crystal	space group	functional	remark	phonon-limited electron MFP at 300 K [nm]	ρ<sub>ph</sub>(300 K) [uOhm cm]
Mn<sub>2</sub>BiSb	P-6m2	phonons alone in PBEsol, with the spins held in order, at 300 K	relaxed again to a c axis 6% shorter than its try's	7.7	21.48